Calculated properties

With r2SCAN meta-GGA, we obtain for the (10-11) surface of IrO3 (space group P6322, no. 182) (O termination above O and Ir) a workfunction of 6.53 eV. Calculations on the (0001) surface of CrRe4N3 (space group P-6m2, no. 187) (nonmagnetic calculation) with r2SCAN meta-GGA yield a workfunction of 5.82 eV.